Calculated properties

When Ga3ZnY4 [Imm2] is calculated with r2SCAN, the density is 5.49 g/cm³, the energy above competing phases is 12 meV/atom, the cohesive energy is 3.98 eV/atom and the states at Fermi level is 0.57 per eV per atom.
We ran r2SCAN on PdIrLaSb2 [P4/nmm] and found that its interband ε2 (3 eV) is 12 and its interband ε2 (5 eV) is 6.7.